Computed values

Pb4SbSe2Sn4Te5 [Cm, no. 8] (far configuration) was studied in DFT-r2SCAN, where its shortest distance between the two Sb atoms equals 7.640 Å.